Computed values

Within PBEsol+DMFT, tetragonal AuPdZr$_{2}$ in P4/mmm is found to have an electronic heat capacity coefficient γ of 8.848 mJ/(mol K²).

Within PBEsol+DMFT, orthorhombic MoTaW$_{4}$ in Cmmm is found to have an electronic heat capacity coefficient γ of 5.898 mJ/(mol K²).

rhombohedral CMo$_{2}$Zn in R$\bar{3}$m was studied in PBEsol+DMFT, where its electronic heat capacity coefficient γ equals 8.332 mJ/(mol K²).

HfV2N in Cmc21 was studied in PBEsol+DMFT, where its electronic heat capacity coefficient γ equals 10.644 mJ/(mol K²).

rhombohedral GaLa$_{2}$Ni in R3m was studied in PBEsol+DMFT, where its electronic heat capacity coefficient γ equals 13.228 mJ/(mol K²).

The (101) surface plane of tetragonal Cr$_{2}$LaP$_{2}$ in I4/mmm (3.6 Å film) was studied in PBEsol+DMFT, where its electronic heat capacity coefficient γ equals 23.510 mJ/(mol K²).

Within PBEsol+DMFT, TiCo2Al2 in R3m (-3% uniaxial strain along [0001]) is found to have an electronic heat capacity coefficient γ of 23.625 mJ/(mol K²).

Within PBEsol+DMFT, tetragonal Co$_{2}$MgP$_{2}$ in I4/mmm is found to have an electronic heat capacity coefficient γ of 6.230 mJ/(mol K²).

The (110) surface plane of tetragonal Hf$_{4}$N$_{4}$V in I4/m (9.8 Å film) was studied in PBEsol+DMFT, where its electronic heat capacity coefficient γ equals 20.664 mJ/(mol K²).

Within PBEsol+DMFT, orthorhombic Au$_{2}$CoCuSn$_{2}$ in Immm (-0.75% uniaxial strain along [100]) (remark: not the ground state) is found to have an electronic heat capacity coefficient γ of 16.470 mJ/(mol K²).

Within PBEsol+DMFT, rhombohedral LaNiPtSi in R3m is found to have an electronic heat capacity coefficient γ of 4.500 mJ/(mol K²).

Within PBEsol+DMFT, tetragonal CoGaGe in P4/nmm is found to have an electronic heat capacity coefficient γ of 5.514 mJ/(mol K²).

Within PBEsol+DMFT, La2Ni4ZnTl3 in P-4m2 is found to have an electronic heat capacity coefficient γ of 24.69 mJ/(mol K²).

Within PBEsol+DMFT, orthorhombic B$_{4}$MgMn$_{2}$W in Pmmm is found to have an electronic heat capacity coefficient γ of 20.968 mJ/(mol K²).

Within PBEsol+DMFT, tetragonal Li$_{2}$RuZr$_{3}$ in P4/mmm is found to have an electronic heat capacity coefficient γ of 19.458 mJ/(mol K²).

Within PBEsol+DMFT, orthorhombic Ge$_{2}$La$_{2}$NbZr in Immm is found to have an electronic heat capacity coefficient γ of 15.192 mJ/(mol K²).

Rh3Zn2Sb in P-3m1 (+1% uniaxial strain along [11-20]) was studied in PBEsol+DMFT, where its electronic heat capacity coefficient γ equals 8.070 mJ/(mol K²).

Within PBEsol+DMFT, hexagonal Co$_{13}$Ti$_{3}$ in P$\bar{6}$m2 is found to have an electronic heat capacity coefficient γ of 129.47 mJ/(mol K²).

TiNiAg in I4mm was studied in PBEsol+DMFT, where its electronic heat capacity coefficient γ equals 3.690 mJ/(mol K²).

Within PBEsol+DMFT, the (100) surface of LaNi2SnP in P4/nmm (6.4 Å film) is found to have an electronic heat capacity coefficient γ of 7.160 mJ/(mol K²).

Within PBEsol+DMFT, trigonal CSe$_{2}$TaV in P3m1 is found to have an electronic heat capacity coefficient γ of 2.810 mJ/(mol K²).

rhombohedral PbPd$_{5}$ in R32 was studied in PBEsol+DMFT, where its electronic heat capacity coefficient γ equals 6.072 mJ/(mol K²).

VWGe4 in C2/m was studied in PBEsol+DMFT, where its electronic heat capacity coefficient γ equals 6.570 mJ/(mol K²).

monoclinic Co$_{2}$Cu$_{3}$Pt$_{2}$ in C2/m (-0.75% biaxial strain in the (001) plane) was studied in PBEsol+DMFT, where its electronic heat capacity coefficient γ equals 114.03 mJ/(mol K²).